DFT results

1. LISe (LiInSe₂) (P3m1): MACE-MPA-0 (machine-learned potential) volume of the conventional unit cell (Z = 1) 108.6 Å³